Computed values

La₃Pd₇Au₂ [R3̄m] was studied in r²SCAN, where its ρλ product along the least favorable axis equals 35.8 ×10⁻¹⁶ Ω m².
a-Si₀.₈₇Ba₀.₁₃O₀.₆₆N₀.₈₁ was studied in r²SCAN+rVV10 (remark: a learned potential made the glass), where its Cahill-Pohl minimum thermal conductivity at 300 K equals 1.2 W/(m K), its Cahill-Pohl lower limit to the thermal conductivity at high T equals 1.4 W/(m K), its v_L equals 6.84 km s⁻¹ and its transverse sound speed c_T equals 3.87 km s⁻¹.
Within r²SCAN, Ba2CuAu [Pmc21] is found to have an absorptive part of the interband relative permittivity at 3 eV of 6.3 and an absorptive part of the interband relative permittivity at 5 eV of 3.8.
A Li dopant on a Sr site in Sr₆ScAl(BO₃)₆ [R3̄] was studied in r²SCAN with HSE06 band edges (remark: further charges may be stable), where its 0–0 transition energy for electron capture starting from charge state 0 equals 5.28 eV, its E_rel (e⁻ capture at q = 0) equals 1.29 eV, its average phonon energy ⟨ħω⟩ for electron trapping at a defect of charge 0 equals 81 meV, its lower bound on the Huang–Rhys factor S for electron capture in charge state 0 equals 15.8, its classical energy barrier to non-radiative electron capture by the defect in charge state 0 equals 3.10 eV and its vertical emission energy for radiative electron capture by the 0 state equals 3.99 eV.